Simulation summary

When Hf2ZrS2Se4 (C2/m) (-3% biaxial strain in the (001) plane, other dimensions held) is calculated with HSE06+D3(BJ), the lowest zone-centre optic mode frequency (negative when imaginary) is 63.79 cm^-1.
We ran DFT (LDA) on CdPbO3 (R-3) and found that its lowest zone-centre optic mode frequency (negative when imaginary) is 91.85 cm^-1.